## SrCeO3 in Pnma
r2SCAN results
bulk modulus: 123 GPa
expt.: bulk modulus = 110 GPa (GdFeO3-type perovskite, isothermal, from high-pressure compression)

## AgCd2InS4 in I-42m
r²SCAN+SOC results
remark: The undoped crystal's own electrons and holes change the coefficient by 10 μV/K or more up to 10¹⁸ per cm³ at 900 K, and the second set's often at heavier doping and lower temperature too. Those values hang on the gap, and on giving electrons and holes the same relaxation time. r2SCAN usually makes a gap too narrow. HSE06 gives these bands a gap of 1.77 eV
undoped conductivity over relaxation time (a, 600 K): 8e-05 ×10¹⁸ per Ω m s
undoped conductivity over relaxation time (a, 900 K): 0.0064 ×10¹⁸ per Ω m s
undoped conductivity over relaxation time (c, 600 K): 8.4e-05 ×10¹⁸ per Ω m s
undoped conductivity over relaxation time (c, 900 K): 0.0066 ×10¹⁸ per Ω m s

## CsPa2Cl8 in P-1
r²SCAN+rVV10 results
net moment: 0.3 μB per atom

## Sr2MgMoN4 in Pmmn
r2SCAN results
quadrupole coupling size (Mg): 4.95 MHz
highest NQR line (Mg): 1.46 MHz
field gradient Vzz (Mo): -9.20 ×10²¹ V/m²
field gradient's asymmetry (Mo): 0.10
quadrupole coupling size (Mo): 4.90 MHz
highest NQR line (Mo): 1.47 MHz

## β-AgVO3 in Cm
r2SCAN results
elastic constant (C11): 87.1 GPa
elastic constant (C12): 74.9 GPa
elastic constant (C13): 61.7 GPa
elastic constant (C22): 245 GPa
elastic constant (C23): 97.3 GPa
elastic constant (C33): 111 GPa

## Ca3Co2Si4O14 in Cm
r²SCAN+U shifted to the HSE06 gap results
refractive index at 589 nm (at 12° from c): 1.70
refractive index at 589 nm (at 11° from a): 1.77
refractive index at 589 nm (along b): 1.78

## ScZnInGa in Pmmm
r2SCAN results
colour CIELAB (L*): 86
colour CIELAB (a*): -1
colour CIELAB (b*): 3
colour CIELAB (C*): 3

## ZnBeO2 in I-42d, calculated at 300 K
r2SCAN results
lattice thermal conductivity (a): 28 W/(m K)
lattice thermal conductivity (b): 28 W/(m K)
lattice thermal conductivity (c): 24 W/(m K)

## D022 VNi3 in I4/mmm
PET-OMat-S (machine-learned potential) results
lowest optical phonon at the zone centre (negative if imaginary): 202.8 cm⁻¹

## (100)-oriented enargite-type Cu3PSe4 surface, terminated by CuPSe2 over Cu2Se2, from the bulk band edges
HSE06 results
surface ionization energy: 5.8 eV

## Ca2P2S6 in C2/m
r²SCAN+rVV10 results
electron mass within layers: 0.52 m_e
electron density of states mass: 2.1 m_e
effective density of conduction states at 300 K: 7.5e+19 per cm³
distance to the next conduction band: 0.77 eV
hole mass: 2.6 m_e
hole mass within layers: 2.3 m_e

## Li2PtH6 in Fm-3m, +3.6% biaxial strain parallel to (001), zero out-of-plane strain
r2SCAN results
remark: without LO-TO splitting
top optical phonon: 2194 cm⁻¹

## Ti2VCoZnSi in Cmcm
PET-OMat, harmonic, on a structure that the potential relaxed and DFT didn't results
lowest optical phonon at Γ (negative if imaginary) by a learned potential: 11 cm⁻¹
highest phonon at Γ without the LO shift by a learned potential: 389 cm⁻¹
lowest phonon among the waves that double the cell (negative if imaginary) by a learned potential: -60 cm⁻¹
most imaginary phonon (negative, or 0 if there is none) by a learned potential: -60 cm⁻¹
top of the phonon spectrum by a learned potential: 398 cm⁻¹

## CuSbF5 in C2/c
r²SCAN+U+rVV10 results
quadrupole coupling size (Sb): 404 MHz
highest NQR line (Sb): 121 MHz

## Ag16ScAl15Se8S24 in P1
r²SCANh results
energy of formation: -0.9 eV per atom

## CaZn2(AsO4)2 in P-1
r2SCAN results
bulk over shear modulus: 2.17
longitudinal sound speed: 4.76 km/s
transverse sound speed: 2.54 km/s
mean sound speed: 2.84 km/s
Debye temperature: 354 K
minimum lattice thermal conductivity: 0.96 W/(m K)